{"compound": "Rb2ZrClI2Br3", "space_group": "No. 42", "method": "HSE06", "computed bandgap [eV]": 3.3}
{"compound": "Ba2CN2BrI", "space_group": "No. 1", "method": "GW (G0W0@r²SCAN)", "computed bandgap [eV]": 5.6}